hexagonal Ni3Hf (P63/mmc) by DFT-r2SCAN -> shear modulus of elasticity 86 GPa, modulus of elasticity in tension 226 GPa
BiP5 (P21/m) by DFT-r2SCAN -> shear modulus of elasticity 32 GPa, modulus of elasticity in tension 77 GPa
tetragonal Al4ZnPt3Sr2 (P-4m2) by DFT-r2SCAN -> shear modulus of elasticity 24.0 GPa, modulus of elasticity in tension 66.3 GPa, transverse contraction ratio 0.38, ρ 7.79 g/cc, bulk modulus B 94.7 GPa, elastic anisotropy (universal index) 0.41
trigonal Sn2Sr6N (P-3m1) by DFT-r2SCAN -> shear modulus of elasticity 20.4 GPa, modulus of elasticity in tension 50.1 GPa, transverse contraction ratio 0.23, ρ 4.43 g/cc, bulk modulus B 30.7 GPa, elastic anisotropy (universal index) 0.86
orthorhombic MnCs2P2O7 (Pnma) by r²SCAN+U -> shear modulus of elasticity 15.0 GPa, modulus of elasticity in tension 39.2 GPa, transverse contraction ratio 0.31, ρ 3.76 g/cc, bulk modulus B 31.4 GPa, elastic anisotropy (universal index) 0.98; vs measured: density = 3.775 g/cm³ (calculated from X-ray cell)
ZnBeS2 (R3m) by DFT-r2SCAN -> shear modulus of elasticity 47 GPa, modulus of elasticity in tension 119 GPa
BaSrPd4Ge2 (P-6m2) by DFT-r2SCAN -> shear modulus of elasticity 23.7 GPa, modulus of elasticity in tension 63.7 GPa, transverse contraction ratio 0.35, ρ 7.30 g/cc, bulk modulus B 65.8 GPa, elastic anisotropy (universal index) 1.1
monoclinic La4B4Cl5 (C2/m) by DFT-r2SCAN -> shear modulus of elasticity 19.9 GPa, modulus of elasticity in tension 50.1 GPa, transverse contraction ratio 0.26, ρ 4.46 g/cc, bulk modulus B 27.3 GPa, elastic anisotropy (universal index) 4.2
orthorhombic Zn3MgLa4 (Pmmm) by DFT-r2SCAN -> shear modulus of elasticity 24.3 GPa, modulus of elasticity in tension 61.7 GPa, transverse contraction ratio 0.27, ρ 5.85 g/cc, bulk modulus B 44.5 GPa, elastic anisotropy (universal index) 1.2